Within DFT (LDA), stannite copper iron tin sulphide (remark: not the ground state) is found to have a cell volume of 299.0 Å³, a number of atoms in the cell of 16 and a volume per atom of 18.69 Å³.
Within r²SCAN+rVV10, KAg2BiS3 (potassium silver bismuth sulfide) (space group P-1, No. 2) is found to have a cell volume of 689.9 Å³ and a number of formula units Z of 4.
Within r²SCAN-L, Ba2AgAuO4 (barium silver gold oxide) (space group C2/m, No. 12) is found to have a cell volume (16 atoms) of 288.5 Å³.
Within hybrid DFT (HSE06), MgZn6In intermetallic (space group P-6m2, No. 187) is found to have a cell volume (8 atoms) of 138.5 Å³.
C2N2S4 (space group P2_1/c, No. 14) was studied in rVV10, where its cell volume (32 atoms) equals 676.9 Å³.
Cs2CuB2O5 (space group Cc, No. 9) was studied in DFT (r2SCAN), where its cell volume equals 634.0 Å³ and its number of formula units Z equals 4.
Within r²SCAN+rVV10, RbZnSbCl6 (space group P312, No. 149) is found to have a cell volume of 272.4 Å³ and a number of formula units Z of 1.
Within DFT-PBEsol, layered perovskite KLaTiO4 is found to have a cell volume of 195.6 Å³, a number of formula units Z of 2 and a volume per atom of 13.97 Å³.
trifluoramine (space group P2_13, No. 198) was studied in rev-vdW-DF2, where its cell volume equals 247.4 Å³, its number of formula units Z equals 4 and its volume per atom equals 15.46 Å³.
Within DFT-PBEsol, Ge7S6Te (space group R-3m, No. 166) is found to have a cell volume (hexagonal axes, 42 atoms) of 835.6 Å³.
Within DFT (r2SCAN), Gd2MgGeO6 (space group R-3, No. 148) is found to have a cell volume (hexagonal axes) of 332.7 Å³, a number of atoms in the cell of 30 and a volume per atom of 11.09 Å³.
Within PBE+D3(BJ), TaWS2Se2 (space group Cm, No. 8) is found to have a cell volume of 462.9 Å³ and a number of formula units Z of 4.
Within DFT (r2SCAN), alpha-NiS (space group P63/mmc) is found to have a cell volume (4 atoms) of 56.16 Å³.
Within DFT (r2SCAN), In5PAs2Sb2 (space group Imm2, No. 44) is found to have a cell volume of 608.5 Å³, a number of atoms in the cell of 20 and a volume per atom of 30.43 Å³.
Ag2ScSn3Se6 (silver scandium tin selenide) (space group C2/m, No. 12) was studied in DFT (r2SCAN), where its cell volume equals 582.7 Å³ and its number of atoms in the cell equals 24.
CsRbY2Se4 (cesium rubidium yttrium selenide) (space group P-6m2, No. 187) was studied in PET-OMAD-S (machine-learned potential), where its cell volume equals 242.4 Å³ and its number of atoms in the cell equals 8.
Within HSE06+D3, PbCu2SiS4 (space group P3_221, No. 154) is found to have a cell volume of 462.0 Å³, a number of atoms in the cell of 24 and a volume per atom of 19.25 Å³.
beta-magnesium molybdate (space group C2/m, No. 12) was studied in PET-OMATPES (a learned potential that was trained on r²SCAN), at its own relaxed structure and not DFT's, where its cell volume equals 639.8 Å³, its number of atoms in the cell equals 48 and its volume per atom equals 13.33 Å³.
Within DFT (r2SCAN), NdNiGa2 intermetallic (space group Cmmm, No. 65) is found to have a cell volume (16 atoms) of 302.1 Å³ and a volume per atom of 18.88 Å³.
CsAlTe2 (space group I4/mcm) was studied in SG4, where its cell volume equals 570.0 Å³ and its number of atoms in the cell equals 16.
PbP2Te4 (space group R-3m, No. 166) was studied in DFT (LDA), where its cell volume (hexagonal axes, 21 atoms) equals 555.0 Å³.
Within HSEsol, RbLa2CuW4O16 (space group P1, No. 1) is found to have a cell volume of 336.5 Å³ and a number of atoms in the cell of 24.
Within r²SCAN+D4, NbSiTe (space group P4/nmm, No. 129) is found to have a cell volume (Z = 2) of 127.0 Å³ and a volume per atom of 21.17 Å³.
Within DFT (r2SCAN), Sr2CaSe3 (space group P-3m1) is found to have a cell volume (Z = 1) of 176.0 Å³.